Calculated properties

| Formula | Space group | Case | Functional | Result |
|---|---|---|---|---|
| LiCuNiF6 | R-3 | transition: Curie | PBE force theorem | Curie-Weiss temperature by the force theorem -394 K; magnon bandwidth by the force theorem 447 meV |
| YPd3B2 | P6/mmm | - | r2SCAN | density 8.59 g/cm³; energy above competing phases 276 meV/atom; cohesive energy 5.20 eV/atom; states at Fermi level 0.64 per eV per atom |
| MgZn4O5 | R3m | - | MACE-MPA-0+D3(BJ) (machine-learned potential) | lowest optical phonon at the zone centre (negative if imaginary) 57.43 cm⁻¹ |
| ScInN2 | R-3m | - | HSE06 | calculated smallest direct gap 3.788 eV |